Within rVV10, SnPbH4 (P4/nmm) is found to have a unit cell volume of 169.2 Å³, a number of atoms in the cell of 12 and a volume per atom of 14.10 Å³.
AuRh2Zr (P4/mmm) was studied in rev-vdW-DF2, where its unit cell volume (Z = 1) equals 64.59 Å³.
Within PET-MAD-S 1.6 (machine-learned potential), TiHfSi2O8 (Pm) is found to have a unit cell volume (12 atoms) of 114.9 Å³.
PtEuSb (Pnma) was studied in PBE+U, where its unit cell volume equals 291.2 Å³ and its number of formula units Z equals 4.